With DFT-PBEsol, we obtain for LiBeSb [#129] a Debye temperature derived from elastic moduli of 295.4 K.
With DFT-PBEsol, we obtain for a neutral C interstitial in RuCuAg [I4mm] (27-atom cell) a displacement d_max of the most displaced host atom of 0.195 Å.